Computed values

Crystal	Symmetry	Method	Result
monoclinic NpBiRb2Te4	P2/m, monoclinic	r2SCAN+rVV10	Bi-site V_zz 8.97 ×10²¹ V/m²; quadrupole asymmetry parameter for bismuth 0.59; magnitude of the Bi quadrupole coupling constant 91.5 MHz; highest NQR transition frequency for Bi 14.8 MHz
Sr2PtAl7	P-4m2	DFT-r2SCAN	Sr-site V_zz -1.20 ×10²¹ V/m²; quadrupole asymmetry parameter for strontium 0.51; magnitude of the Sr quadrupole coupling constant 8.83 MHz; highest NQR transition frequency for Sr 1.44 MHz
hexagonal In4Rh2La3	P-6, hexagonal	DFT-r2SCAN	La-site V_zz 4.37 ×10²¹ V/m²; quadrupole asymmetry parameter for lanthanum 0.35; magnitude of the La quadrupole coupling constant 21.8 MHz; highest NQR transition frequency for La 4.61 MHz
Fe2ScCl8	Cm	r2SCAN+U+rVV10	Sc-site V_zz 1.17 ×10²¹ V/m²; quadrupole asymmetry parameter for scandium 0.30; magnitude of the Sc quadrupole coupling constant 6.24 MHz; highest NQR transition frequency for Sc 1.33 MHz
orthorhombic MgSn2O10P2	Fdd2, orthorhombic	DFT-r2SCAN	Mg-site V_zz -3.26 ×10²¹ V/m²; quadrupole asymmetry parameter for magnesium 0.23; magnitude of the Mg quadrupole coupling constant 15.7 MHz; highest NQR transition frequency for Mg 4.66 MHz; Sn-site V_zz -19.7 ×10²¹ V/m²; quadrupole asymmetry parameter for tin 0.19
La2RuSn4	Amm2	DFT-r2SCAN	Ru-site V_zz -3.45 ×10²¹ V/m²; quadrupole asymmetry parameter for ruthenium 0.23; magnitude of the Ru quadrupole coupling constant 38.3 MHz; highest NQR transition frequency for Ru 11.4 MHz
orthorhombic IrSc3Y3Ge2	Amm2, orthorhombic	DFT-r2SCAN	Ge-site V_zz -0.59 ×10²¹ V/m²; magnitude of the Ge quadrupole coupling constant 2.81 MHz; highest NQR transition frequency for Ge 0.467 MHz
hexagonal PdMg2Si	P6_3/mmc, hexagonal	DFT-r2SCAN	Mg-site V_zz 0.13 ×10²¹ V/m²; quadrupole asymmetry parameter for magnesium 0.00; magnitude of the Mg quadrupole coupling constant 0.639 MHz; highest NQR transition frequency for Mg 0.192 MHz; Pd-site V_zz 6.92 ×10²¹ V/m²; quadrupole asymmetry parameter for palladium 0.00
orthorhombic GaBa3Sb3	Cmce, orthorhombic	r2SCAN+rVV10	Ga-site V_zz -1.74 ×10²¹ V/m²; quadrupole asymmetry parameter for gallium 0.90; magnitude of the Ga quadrupole coupling constant 7.21 MHz; highest NQR transition frequency for Ga 4.06 MHz
tetragonal SnCuPdNi	I-4m2, tetragonal	DFT-r2SCAN	Sn-site V_zz -5.36 ×10²¹ V/m²; quadrupole asymmetry parameter for tin 0.00
hexagonal Ti6Si2B	P-62m, hexagonal	DFT-r2SCAN	Si-site V_zz 3.29 ×10²¹ V/m²; quadrupole asymmetry parameter for silicon 0.00; B-site V_zz -0.72 ×10²¹ V/m²; quadrupole asymmetry parameter for boron 0.00; magnitude of the B quadrupole coupling constant 0.703 MHz; highest NQR transition frequency for B 0.351 MHz
tetragonal CuPd3Nb2	P4/mmm, tetragonal	DFT-r2SCAN	Nb-site V_zz -0.94 ×10²¹ V/m²; quadrupole asymmetry parameter for niobium 0.00; magnitude of the Nb quadrupole coupling constant 7.30 MHz; highest NQR transition frequency for Nb 1.22 MHz; Cu-site V_zz 0.12 ×10²¹ V/m²; quadrupole asymmetry parameter for copper 0.00